First-principles data

HSEsol gives TiZrSb (I4/mmm) a volume of the unit cell (12 atoms) of 242.3 Å³.
SevenNet-l3i5 (machine-learned potential) gives GeSb2Se2Te2 (Imm2) a volume of the unit cell of 419.7 Å³ and a number of atoms in the cell of 14.
r²SCAN+rVV10 gives GeTa2O7 (P21/c) a volume of the unit cell of 879.2 Å³ and a number of formula units Z of 8.
LDA gives Cd4SSe2Te (Pm) a volume of the unit cell of 225.0 Å³ and a number of formula units Z of 1.